tetragonal Ag₂AuSbTe₄ in #121
functional: GGA-PBEsol
calculated energy gap: 0.00 eV